Computed values

Task: estimate the r²SCAN+rVV10 result for CaLaY2As4 in P2/m.
Answer: resistivity × MFP, worst axis 31.2 ×10⁻¹⁶ Ω m²

Q: What does DFT-r2SCAN give for Pt substituting for Si in FeSi2 in P4/mmm (25% Pt)?
A: The DOS near E<sub>F</sub> (about ±0.4 eV) is 0.779 states/eV per atom.

Task: estimate the r²SCAN+rVV10 result for a film of Pt<sub>2</sub>Si(112) [I4/mmm] on MoS<sub>2</sub>(0001) [R3m].
Answer: minimum distance across the interface d<sub>min</sub> 2.44 angstrom and potential step due to the interface dipole 0.424 eV

Task: estimate the DFT-r2SCAN result for Sr<sub>2</sub>In<sub>5</sub>Sn<sub>4</sub> in No. 12.
Answer: bulk elastic modulus 40 GPa

Task: estimate the HSE06+D3(BJ) result for a neutral S vacancy (site 1 of 3) in CaBiBS4 in P-1 (28-atom cell, from the pure elements) (remark: doubtful: it includes the strain energy of another functional's geometry).
Answer: formation energy E<sub>f</sub> 3.68 eV

Task: estimate the DFT-HSE06 result for FrRb<sub>3</sub>Se<sub>2</sub> in No. 115.
Answer: calculated energy gap 2.33 eV

Task: estimate the r²SCAN+U result for TiV3O9 in Cc.
Answer: magnetization M 0.08 Bohr magnetons per atom

Task: estimate the r²SCAN+U+rVV10 result for Cu<sub>2</sub>NpCl<sub>6</sub> in No. 14.
Answer: magnetization M 0.33 Bohr magnetons per atom

Task: estimate the DFT-r2SCAN result for Ac(HF)(BF<sub>4</sub>)<sub>2</sub>F in No. 11.
Answer: single-crystal elastic constant C11 39.8 GPa, single-crystal elastic constant C12 21.4 GPa, single-crystal elastic constant C13 22.5 GPa, single-crystal elastic constant C22 60.4 GPa, single-crystal elastic constant C23 31.9 GPa and single-crystal elastic constant C33 38.4 GPa

Q: What does r²SCAN with HSE06 band edges give for Y on Ba's site in BaAlF5 in P21/c (site 4e at 0.28 0.23 0.02, in the growth that favours it most)?
A: The formation energy in the +1 charge state with the Fermi level at the valence band maximum is -5.94 eV, the formation energy in the 0 charge state with the Fermi level at the valence band maximum is 2.65 eV and the formation energy in the -1 charge state with the Fermi level at the valence band maximum is 12.02 eV.

Task: estimate the r²SCAN+U result for MgMn<sub>3</sub>O<sub>7</sub> in No. 148.
Answer: c<sub>v</sub> at 298 K 0.627 J g⁻¹ K⁻¹

Q: What does HSEsol give for tin replacing niobium (site 1 of 2) in CoNb<sub>3</sub>S<sub>6</sub> in No. 182 (1 of 12 replaced) (remark: doubtful: a missing or small moment may come from starting with too little spin, or none)?
A: The DOS near E<sub>F</sub> (about ±0.4 eV) is 0.229 states/eV per atom.

Task: estimate the PBE0 result for the aluminum–germanium complex (Al<sub>Y</sub>–Ge<sub>Y</sub>) in cubic yttria (remark: the host may rearrange around Al_Y–Ge_Y(+3)).
Answer: (3+/2+) level relative to the valence band maximum 0.78 eV

Q: What does DFT-r2SCAN give for ZrNiP2 in Pnma?
A: The resistivity × MFP, worst axis is 24.8 ×10⁻¹⁶ Ω m².

Task: estimate the r²SCAN + SOC result for electrons in the conduction band of LaYO<sub>2</sub>(O<sub>2</sub>) in No. 8.
Answer: maximum power factor divided by relaxation time at 300 K 13 ×10¹⁰ W/(m K² s), maximum power factor divided by relaxation time at 600 K 30 ×10¹⁰ W/(m K² s) and maximum power factor divided by relaxation time at 900 K 36 ×10¹⁰ W/(m K² s)

Q: What does DFT-r2SCAN give for Ni<sub>3</sub>RhGa<sub>4</sub> in No. 146?
A: The mean imaginary dielectric constant ε₂ due to interband transitions at wavelengths of 800 to 2500 nm is 28.

Q: What does DFT-r2SCAN give for Y<sub>2</sub>Pt<sub>4</sub>GaGe<sub>3</sub> in No. 115?
A: The formation energy is -0.98 eV/atom.

Q: What does DFT-r2SCAN give for Rb<sub>3</sub>KAg<sub>2</sub>P<sub>2</sub> in No. 6?
A: The a-axis lattice constant is 6.398 angstrom, the b is 6.066 angstrom and the unit-cell edge length c is 6.509 angstrom.

Q: What does MACE-MPA-0 (machine-learned potential) give for neutral antisite niobium on the magnesium sublattice in MgNbPt<sub>2</sub> in No. 123 (32-atom supercell, referenced to the pure elements)?
A: The formation energy E<sub>f</sub> is 1.38 eV.

Task: estimate the DFT-r2SCAN result for Nb<sub>3</sub>AlB<sub>4</sub> in No. 47.
Answer: Nb 4d PDOS per atom integrated over occupied states 4.2, centroid of the occupied Nb 4d PDOS (E<sub>F</sub> = 0) -3.34 eV, Al 3p PDOS per atom integrated over occupied states 2.0, centroid of the occupied Al 3p PDOS (E<sub>F</sub> = 0) -3.80 eV, B 2p PDOS per atom integrated over occupied states 2.4 and centroid of the occupied B 2p PDOS (E<sub>F</sub> = 0) -5.22 eV

Q: What does r²SCANh give for SnGeSe<sub>2</sub> in No. 198?
A: The calculated energy gap is 1.69 eV.

Q: What does SevenNet-l3i5 (machine-learned potential) give for wurtzite ZnSe in P63mc (started as wurtzite)?
A: The formation energy is -0.71 eV/atom.
Experiment gives ZnSe (cubic, F-43m) a formation enthalpy of -168 kJ/mol.

Q: What does r²SCAN+rVV10 with HSE06 band edges give for neodymium replacing cadmium in Mg<sub>2</sub>CdZn<sub>2</sub>Te<sub>5</sub> in No. 119 (under the most favorable growth conditions for the defect)?
A: The ΔH<sub>f</sub> (E<sub>F</sub> = E<sub>VBM</sub> + E<sub>g</sub>/2) is 1.53 eV.

Q: What does HSE12 give for Hf2OsIn in P4/mmm (remark: without LO-TO splitting)?
A: The highest Γ-point phonon frequency is 166 cm⁻¹.

Q: What does r²SCAN+rVV10 with HSE06 band edges give for R-3c Zr3O(0001) on Pnma ScAlO3(110) (remark: this method failed a lab check: a barrier's change between two metals on one substrate)?
A: The φ<sub>Bn</sub> is 2.04 eV and the φ<sub>Bp</sub> is 4.49 eV.

Task: estimate the DFT-PBEsol result for IrAlO<sub>4</sub> in No. 47 (ordered Pmmm structure with 50% unlike-atom pairs).
Answer: bulk elastic modulus 248 GPa

Task: estimate the r²SCAN+D3(BJ) result for CdHg2Te3 in P3m1 (remark: doubtful: it includes the strain energy of another functional's geometry).
Answer: formation energy -0.28 eV/atom

Q: What does DFT-HSE06 give for Ba<sub>3</sub>Lu<sub>2</sub>O<sub>7</sub> in No. 139?
A: The highest O on-site moment magnitude within atom-centered spheres is 0.38 μB.

Task: estimate the r²SCAN+rVV10 result for SbTe in P-3m1.
Answer: γ (most stable face and termination) 0.14 J m-2

Task: estimate the DFT-r2SCAN result for BaAg<sub>2</sub>GaSn in No. 129.
Answer: imaginary part of the interband dielectric function at 0.5 eV 37, imaginary part of the interband dielectric function at 0.75 eV 46, imaginary part of the interband dielectric function at 1 eV 43, imaginary part of the interband dielectric function at 1.25 eV 27, imaginary part of the interband dielectric function at 1.5 eV 21 and imaginary part of the interband dielectric function at 2 eV 14

Q: What does r²SCAN + SOC give for electrons in C8H8O4Zn in P-1?
A: The maximum power factor divided by relaxation time at 300 K is 4.3 ×10¹⁰ W/(m K² s), the maximum power factor divided by relaxation time at 600 K is 7.6 ×10¹⁰ W/(m K² s) and the maximum power factor divided by relaxation time at 900 K is 8.9 ×10¹⁰ W/(m K² s).

Q: What does r²SCAN+rVV10 give for Cs<sub>2</sub>Er<sub>2</sub>NpS<sub>6</sub> in No. 12?
A: The average QTAIM charge of Cs is 0.82 e, the average QTAIM charge of Er is 1.97 e, the average QTAIM charge of Np is 2.05 e and the average QTAIM charge of S is -1.27 e.